Calculated properties

We ran r2SCAN shifted to the HSE06 gap + SOC on CsCaICl2 (P4/mmm) and found that its refractive index at 589 nm (across c) is 1.74 and its refractive index at 589 nm (along c) is 1.77.